DFT results

K3Ta2AsSe11 in #9; HSE06+D3; volume of the conventional unit cell: 1760 Å³; number of formula units Z: 4; volume per atom: 25.88 Å³
ordered RbTa0.5Nb0.5O3 in #99; r²SCAN; unit cell volume: 136.0 Å³; number of atoms in the cell: 10
Mg2HfO4 in C2/m; TM; unit-cell volume: 177.6 Å³; number of atoms in the cell: 14; volume per atom: 12.68 Å³
cubic Na3SbSe4; PET-OMat-S (machine-learned potential); unit cell volume (Z = 2): 432.2 Å³
Ta3Mo3Sb2 in R32; HISS; unit-cell volume (hexagonal axes): 406.6 Å³; number of formula units Z: 3; volume per atom: 16.94 Å³
Sr2CaTi3O9 in #1; r²SCAN; cell volume (Z = 4): 703.8 Å³
InGaSSe in #31; GGA-PBEsol; cell volume V: 181.7 Å³; number of formula units Z: 2; volume per atom: 22.71 Å³
HgIn2Te4 in I-42m; PBE+D3; cell volume (14 atoms): 482.7 Å³
CdZnSSe in #31; HSE; volume of the unit cell: 194.1 Å³; number of formula units Z: 2; volume per atom: 24.27 Å³
Ta3BeB5 in R32; r²SCAN; unit cell volume (hexagonal axes, Z = 3): 251.9 Å³
Pb3Cd3S2Se4 in #99; rev-vdW-DF2; unit cell volume: 314.2 Å³; number of formula units Z: 1
Ca2MgScAlSiS8 in #11; r²SCAN; volume of the conventional unit cell: 640.9 Å³; number of atoms in the cell: 28
Sb2S3 in #12; PBE+D3(BJ); cell volume: 476.6 Å³; number of formula units Z: 4; volume per atom: 23.83 Å³
SnGe5C2 in Pmm2; GFN1-xTB (tight binding); unit cell volume: 131.8 Å³; number of formula units Z: 1
NbTaW2 in Cmm2; PET-OMat-S (machine-learned potential); cell volume: 137.0 Å³; number of atoms in the cell: 8
Nb2O5 in #139; r²SCAN; unit-cell volume: 263.5 Å³; number of formula units Z: 2